We ran r2SCAN+U+rVV10 on tetragonal NiCs₂Br₅ (space group No. 107) and found that its unit cell volume is 575.2 Å³, its number of atoms in the cell is 16 and its volume per atom is 35.95 Å³.
We ran PBE on orthorhombic V₆Y₆P₁₇ (space group No. 42) and found that its unit cell volume (116 atoms) is 2173 Å³ and its volume per atom is 18.73 Å³.